orthorhombic Mg6Pd2Bi [Immm] by r²SCAN => states at the Fermi level per eV per atom of its element (Pd 4d) 0.11, states at the Fermi level per eV per atom of its element (Bi 6s) 0.036, states at the Fermi level per eV per atom of its element (Bi 6p) 0.34
Fe4NiRh [C2/m] by r²SCAN => formation energy -0.10 eV/atom
orthorhombic CuIrO4 [Cmmm] by r²SCAN => states at Fermi level with spin-orbit coupling 0.40 per eV per atom, cohesive energy with spin-orbit coupling 4.37 eV/atom
tetragonal MgNbVO6 [P4_2nm] by r²SCAN => powder d 20.9 pm/V, largest d with pump and harmonic polarised alike 25.3 pm/V, Miller ratio 0.089 pm/V
triclinic RbY(SeO3)Cl2 [P-1] by r2SCAN shifted to the HSE06 gap => refractive index at 589 nm (at 44° from c) 1.65, refractive index at 589 nm (at 44° from b) 1.66, refractive index at 589 nm (at 18° from a) 1.71
monoclinic Zr3Ir7Si4 [C2/m] by r²SCAN => electrons per atom (filled shells, Zr 4d) 3.0, band centre from the Fermi level (filled shells, Zr 4d) -3.08 eV, electrons per atom (filled shells, Ir 5d) 8.0, band centre from the Fermi level (filled shells, Ir 5d) -3.62 eV, electrons per atom (filled shells, Si 3p) 2.9, band centre from the Fermi level (filled shells, Si 3p) -4.78 eV
Hf5Fe4Ga [P4/mmm] by LDA => volume 15.0 Å³/atom
monoclinic Bi2AsS2 [C2/m] by HSE06 + SOC => undoped Seebeck coefficient (300 K) 17 μV/K, undoped Seebeck coefficient (600 K) -12 μV/K, undoped Seebeck coefficient (900 K) -31 μV/K
monoclinic Ag8InGa2 [C2/m] by r²SCAN => elastic constant (C44) 41.8 GPa, elastic constant (C55) 11.6 GPa, elastic constant (C66) 38.8 GPa, elastic constant (C15) -7.7 GPa, elastic constant (C25) -2.1 GPa, elastic constant (C35) 9.2 GPa
orthorhombic Mg2SnGeN4 [Pmn2_1] by r2SCAN shifted to the HSE06 gap => refractive index at long wavelengths 2.19, electronic permittivity 4.81, refractive index at 589 nm 2.29, birefringence at long wavelengths 0.056, birefringence at 589 nm 0.078, onset of direct absorption at 1 per μm 2.79 eV
Ni2CoGa [C2/m] by r²SCAN => electrons per atom (filled shells, Ga 4p) 2.6, band centre from the Fermi level (filled shells, Ga 4p) -4.32 eV
zinc-blende GaAs [F-43m], Mg on Ga's site, in the growth that favours it most by r2SCAN with HSE06 band edges => formation energy with Fermi level at valence band top (charge 0) 1.03 eV, formation energy with Fermi level at valence band top (charge -1) 1.07 eV